First-principles data

In₂UI₈ (#12); r²SCAN+rVV10; formation energy relative to the convex hull 86 meV per atom; cohesive energy per atom 2.84 eV/atom; theoretical density 4.77 g/cc; ΔEf with SOC -0.744 eV/atom